DFT results

[r²SCAN] Sm3Ga5SiO14 (P3): shear modulus = 53 GPa, Young's modulus = 138 GPa
[HSE] TlAlF4 (P4/mmm): calculated least direct gap = 5.51 eV